hybrid DFT (HSE06) gives BaSnN2 (space group P4/nmm) a unit cell volume (Z = 2) of 141.5 Å³.
DFT (r2SCAN) gives Sr2C2S (space group C2/m) a volume of the unit cell (20 atoms) of 453.8 Å³.
PET-OMat-S (machine-learned potential) predicts that Pt4Ni3Ga (space group I4/mmm) has a cell volume (16 atoms) of 218.9 Å³.
DFT (LDA) predicts that hexagonal close-packed K has a cell volume of 125.5 Å³ and a number of atoms in the cell of 2.
vdW-DF2 gives MgIn3 (space group Fmmm) a unit-cell volume (Z = 4) of 473.4 Å³ and a volume per atom of 29.59 Å³.
DFT (r2SCAN) gives W2B3 (space group P-3m1) a unit-cell volume (Z = 1) of 51.30 Å³.
SevenNet-l3i5 (machine-learned potential) gives Ni4Zn3Al (space group I4/mmm) a unit cell volume (16 atoms) of 193.5 Å³.
PET-OMAD-S (machine-learned potential) gives LaAgMgCd4 (space group P4/mmm) a unit cell volume of 170.4 Å³ and a number of atoms in the cell of 7.
DFT (r2SCAN) gives BeB2S4 (space group P4_2/m) a unit cell volume (Z = 2) of 336.0 Å³.
PBE+D3(BJ) predicts that SnCdO2 (space group Amm2) has a unit cell volume of 133.7 Å³ and a number of atoms in the cell of 8.
DFT (r2SCAN) predicts that CaAu5In (space group I-4m2) has a unit cell volume of 280.8 Å³ and a number of atoms in the cell of 14.
r²SCAN+rVV10 gives SnPtS2Se2 (space group P-3m1) a unit cell volume (Z = 1) of 135.7 Å³.
MACE-MPA-0 (machine-learned potential) predicts that NaCaIrH6 (space group P42/mmc) has a volume of the unit cell of 190.1 Å³, a number of atoms in the cell of 18 and a volume per atom of 10.56 Å³.
DFT (r2SCAN) predicts that In3Ga2AlAs6 (space group Pmm2) has a volume of the unit cell of 306.2 Å³, a number of atoms in the cell of 12 and a volume per atom of 25.52 Å³.
rev-vdW-DF2 predicts that InGa3Te2SeS (space group Cm) has a unit cell volume (16 atoms) of 455.1 Å³.
DFT (LDA) gives Nb2Ir3Ru3 (space group P-3m1) a volume of the unit cell (16 atoms) of 229.6 Å³ and a volume per atom of 14.35 Å³.
DFT (r2SCAN) predicts that Cu2Co3In3 (space group P-62m) has a unit cell volume (Z = 1) of 127.2 Å³.
r²SCAN+rVV10 predicts that HfZrVTe6 (space group Cm) has a unit cell volume (Z = 2) of 525.9 Å³ and a volume per atom of 29.22 Å³.
MACE-MPA-0 (machine-learned potential) gives Sc4In3GaO12 (space group P-1) a unit cell volume (20 atoms) of 236.8 Å³.
DFT (r2SCAN) gives cubic perovskite BaMoO3 (space group Pm-3m) a cell volume V of 66.65 Å³, a number of formula units Z of 1 and a volume per atom of 13.33 Å³.
hybrid DFT (HSE06) predicts that Y4GeBiTe2 (space group P2/m) has a unit cell volume (Z = 1) of 231.3 Å³.
DFT (r2SCAN) predicts that Mo6Ni3GaN2 (space group P2_1) has a cell volume V of 886.3 Å³ and a number of formula units Z of 6.
DFT-PBEsol gives CdMn3Se2Te2 (space group R3m) (remark: not the ground state) a cell volume V (hexagonal axes) of 677.4 Å³ and a number of atoms in the cell of 24.
DFT-PBEsol predicts that Na6S5O (space group P31m) has a volume of the conventional unit cell (Z = 1) of 249.0 Å³.